DFT results

At the r2SCAN+D3(BJ) level, ordered PtTe0.5Se0.5S in P3m1, #156 (2/2 superlattice) shows a calculated density of 9.062 g/cc, an average nearest-neighbor distance of 2.489 angstrom, a cell parameter a of 3.731 angstrom, a unit-cell parameter c of 20.09 angstrom, a mean interatomic distance between selenium and its 3 nearest neighbouring atoms of 2.504 angstrom and a mean interatomic distance between tellurium and its 3 nearest neighbouring atoms of 2.606 angstrom. At the r2SCAN+U level, Sm2MnTiO6 in P21/c shows a calculated density of 6.82 g/cc and a decomposition energy (negative if stable) of -10 meV per atom. At the r2SCAN meta-GGA level, Ti6O2N in P-31m, #162 shows a calculated density of 5.08 g/cc, a decomposition energy (negative if stable) of 23 meV per atom, a cohesive energy Ec of 6.06 eV/atom and a DOS at EF of 0.67 per eV per atom. According to r2SCAN meta-GGA, BaTiO in Cmcm, #63 has a calculated density of 4.28 g/cc, a cohesive energy Ec of 5.05 eV/atom and a DOS at EF of 0.32 per eV per atom.